Simulation summary

Within r2SCAN meta-GGA, Mg6Rh2Cu (P-3m1) is found to have a wavelength (dip in reflectance) of 560 nm and a reflectance (dip in reflectance) of 51 %. Electrons in the conduction band of F10 Nb1 Sb1 (#2) was studied in HSE06 + spin-orbit coupling (remark: The electrons are so heavy that they may hop rather than move in bands, which the calculation assumes), where its Seebeck coefficient at 900 K (doping 1e+18 per cm³) equals -798 μV/K, its Seebeck coefficient at 900 K (doping 1e+19 per cm³) equals -599 μV/K, its Seebeck coefficient at 900 K (doping 1e+20 per cm³) equals -400 μV/K and its Seebeck coefficient at 900 K (doping 1e+21 per cm³) equals -196 μV/K. Within r2SCAN meta-GGA, Zr3Rh2Ir (Cmmm) is found to have an elastic constant (C11) of 236 GPa, an elastic constant (C12) of 142 GPa, an elastic constant (C13) of 173 GPa, an elastic constant (C22) of 220 GPa, an elastic constant (C23) of 179 GPa and an elastic constant (C33) of 206 GPa. Within r2SCAN meta-GGA, Ni3Cu4Au2 (C2/m) is found to have an electrons per atom (filled shells, Ni 3d) of 9.0, a band centre from the Fermi level (filled shells, Ni 3d) of -1.36 eV, an electrons per atom (filled shells, Cu 3d) of 9.8, a band centre from the Fermi level (filled shells, Cu 3d) of -2.69 eV, an electrons per atom (filled shells, Au 5d) of 9.7 and a band centre from the Fermi level (filled shells, Au 5d) of -5.18 eV. Within r2SCAN shifted to the HSE06 gap + spin-orbit coupling, bismuth pyrotitanate (#227) is found to have an onset of direct absorption at 10 per μm of 3.77 eV, a direct absorption at 589 nm of 0.00 per μm and an efficiency of an ideal solar cell 0.5 μm thick by direct absorption of 1.2 %. A Mg substitutional on Cu (Mg_Cu) in Cu1 La1 Se2 (#14) (Δμ at the growth limit of lowest defect ΔH_f) was studied in r2SCAN with HSE06 band edges (remark: further charges may be stable), where its formation energy with Fermi level at valence band top (charge +1) equals 0.22 eV and its formation energy with Fermi level at valence band top (charge 0) equals 1.93 eV. Within r2SCAN meta-GGA, Ni11 Sc3 Si4 (#194) is found to have an elastic constant (C11) of 279 GPa, an elastic constant (C12) of 133 GPa, an elastic constant (C13) of 116 GPa, an elastic constant (C33) of 310 GPa and an elastic constant (C44) of 73.6 GPa. Within r2SCAN+U+rVV10 shifted to the HSE06 gap, Cl6 Mn1 Ra2 (#14) is found to have a refractive index at 589 nm (at 19° from a) of 1.77, a refractive index at 589 nm (along b) of 1.79 and a refractive index at 589 nm (at 52° from c) of 1.79. Within DFT-LDA, Ag2 Ca1 Se2 (#164) is found to have a bulk modulus of 69 GPa. the tetragonal ZnSiAs₂(101)/tetragonal CuAlSe₂(101) interface, lattice match 2 was studied in HSE06 hybrid DFT (remark: this method missed its lab check), where its valence offset (film less substrate) equals 0.97 eV and its conduction offset (film less substrate) equals 0.35 eV. A neutral vacant Zr site (Va_Zr) (site 3 of 4) in Hf3 N8 Ti1 Zr4 (#8) (48-atom cell, chemical potentials of the pure elements) was studied in DFT (PBEsol), where its defect formation energy equals 3.3 eV. Within SCAN+rVV10, Br4 Cu2 Zn1 (#121) is found to have a mean electron mass of 0.26 electron masses. Within r2SCAN meta-GGA, Ga1 Ge1 Pt1 Sc1 (#12) is found to have a resistivity times mean free path along worst axis of 25.9 ×10⁻¹⁶ Ω m². P-3m1 Ge2Sb2Te5(0001) on P212121 BaGeO3(001) was studied in r2SCAN+rVV10, where its work of separation equals 0.29 J/m², its shortest distance across equals 3.11 Å and its interface dipole equals 0.52 eV. Within r2SCAN meta-GGA, a (0 1 0)-oriented Ba1 Rh2 Si9 surface (#15) (top layer half a layer of Si, then Ba) is found to have a work function of 4.5 eV. Hf1 N4 V1 Zr2 (#8) was studied in PBEsol+DMFT, where its largest lasting moment of a d shell in the paramagnet equals 1.989 μB and its largest instantaneous moment of a d shell equals 2.452 μB. Hf12 N7 Zr1 (#148) was studied in r2SCAN meta-GGA, where its resistivity times mean free path along worst axis equals 28.1 ×10⁻¹⁶ Ω m². Within HSE06 hybrid DFT, an interstitial Ni atom (Niᵢ) in amorphous Nb–O (28.6 at.% Nb and 71.4 at.% O) (remark: this method failed its lab check; a learned potential made the glass) is found to have a standard deviation over sites of the transition level above valence band (+3/+2) of 0.21 eV and a standard deviation over sites of the transition level above valence band (+2/+1) of 0.29 eV. SrFeTi(PO4)3 (R3c) was studied in r2SCAN+U, where its electrons per atom (filled shells, Fe 3d) equals 5.6, its band centre from the valence band top (filled shells, Fe 3d) equals -5.68 eV, its electrons per atom (filled shells, Ti 3d) equals 1.9, its band centre from the valence band top (filled shells, Ti 3d) equals -4.17 eV, its electrons per atom (filled shells, P 3p) equals 1.0 and its band centre from the valence band top (filled shells, P 3p) equals -5.20 eV. Within HSE06 hybrid DFT, Ga2 Ge1 Rh2 (#164) is found to have a calculated band gap of 0.0 eV. Ag1 Au1 La3 (#63) was studied in r2SCAN meta-GGA, where its states at Fermi level with spin-orbit coupling equals 0.86 per eV per atom. Within M11-L, Na2 O6 Se1 Si1 (#146) (remark: doubtful) is found to have a hole mass (harmonic mean over directions) of 8.940 m_e. Cd2 Cl4 Cs3 F3 (#44) was studied in r2SCAN+rVV10, where its energy above hull equals 48 meV/atom, its cohesive energy equals 3.35 eV/atom and its density equals 4.37 g/cm³. Holes in Ag2GaAlO4 (P-3m1) was studied in HSE06 + spin-orbit coupling, where its highest power factor over relaxation time (300 K) equals 49 ×10¹⁰ W/(m K² s), its highest power factor over relaxation time (600 K) equals 81 ×10¹⁰ W/(m K² s) and its highest power factor over relaxation time (900 K) equals 110 ×10¹⁰ W/(m K² s).